DFT results

## Sr3ZnPtO6 in R-3c, Zn vacancy, in the growth that favours it most
r2SCAN with HSE06 band edges results
remark: further charges may be stable
E_form (E_F at midgap): -0.34 eV

## KNa₁₁Al₄F₂₄ in #1
r²SCAN results
cell volume per atom: 11.8 Å³ per atom

## CsMoP₂O₇ in #14
HSE results
computed E_g: 4.11 eV

## Pd₆PtZn₅ in #71
r²SCAN results
reflectivity for light of wavelength 450 nm: 56 %
reflectivity for light of wavelength 550 nm: 59 %
reflectivity for light of wavelength 633 nm: 61 %
reflectivity for light of wavelength 650 nm: 61 %